{"formula": "Nb6WBi", "sg": "Pm-3", "xc": "DFT-r2SCAN", "shear modulus [GPa]": 78.5, "Young's modulus [GPa]": 206}
{"formula": "Pb4Mn19As10", "sg": "P-3m1, trigonal", "xc": "DFT-r2SCAN", "shear modulus [GPa]": 28, "Young's modulus [GPa]": 72}
{"formula": "Al3YN4", "sg": "P-43m, cubic", "xc": "DFT-r2SCAN", "shear modulus [GPa]": 67, "Young's modulus [GPa]": 179}
{"formula": "SnAg3Y4", "sg": "I4/mmm, tetragonal", "xc": "DFT-r2SCAN", "shear modulus [GPa]": 29.4, "Young's modulus [GPa]": 77.5, "Poisson ratio": 0.32, "density [g/cm³]": 6.72, "hydrostatic bulk modulus [GPa]": 71.1, "universal anisotropy index": 0.22}
{"formula": "Mg2In", "sg": "Pmmn", "xc": "DFT-r2SCAN", "shear modulus [GPa]": 19.7, "Young's modulus [GPa]": 51.7, "Poisson ratio": 0.31, "density [g/cm³]": 3.99, "hydrostatic bulk modulus [GPa]": 45.6, "universal anisotropy index": 0.30}
{"formula": "AlZnIr2Co2Ti2", "sg": "P-4m2, tetragonal", "xc": "DFT-r2SCAN", "shear modulus [GPa]": 85.1, "Young's modulus [GPa]": 224, "Poisson ratio": 0.32, "density [g/cm³]": 10.7, "hydrostatic bulk modulus [GPa]": 203, "universal anisotropy index": 1.3}
{"formula": "Mg2SiTe4", "sg": "I-4, tetragonal", "xc": "DFT-r2SCAN", "shear modulus [GPa]": 15, "Young's modulus [GPa]": 38}
{"formula": "AgCuAl2S4", "sg": "I-42m", "xc": "DFT-r2SCAN", "shear modulus [GPa]": 28.1, "Young's modulus [GPa]": 75.5, "Poisson ratio": 0.34, "density [g/cm³]": 3.73, "hydrostatic bulk modulus [GPa]": 80.6, "universal anisotropy index": 0.78}